formula & symmetry & system & theory & remark & surface energy [J/m²] \\
\hline
Cr$_{2}$F$_{9}$InO$_{3}$W$_{2}$(11$\bar{2}$0) surface & R32 & - & r²SCAN & may be polar & 0.9 \\
L21 AlNi$_{2}$Ta(110) surface & - & terminated by AlNi2Ta over AlNi2Ta & r²SCAN & - & 2.2 \\
Ge$_{4}$Ir$_{3}$(011) surface & Pnma & - & r²SCAN & - & 1.2 \\
Ca$_{4}$Hf$_{4}$O$_{11}$(101) surface & Pm & - & r²SCAN & may be polar & 1.4 \\
Ba$_{4}$Cu$_{3}$Te$_{3}$(01$\bar{1}$1) surface & P$\bar{3}$m1 & - & r²SCAN & - & 0.6 \\
CCr$_{2}$Sc$_{2}$Si$_{2}$(100) surface & C2/m & thickness t = 12.7 Å & SevenNet-0 (machine-learned potential) & - & 2.3 \\
Cu$_{4}$Ge$_{2}$Zr$_{3}$(30$\bar{3}$1) surface & P$\bar{6}$2m & - & r²SCAN & - & 2.0 \\
Cs6Al4O8(O2) & Imm2 & (100) surface & r²SCAN & - & 0.1 \\